formula; space group; method; result
antiperovskite Cr3AsN; -; r2SCAN; conventional cell volume (20 atoms) 238.0 Å³
Zn4Pt6MoNb; I4/mmm; HSE06; "conventional cell volume 352.4 Å³; number of atoms in the cell 24"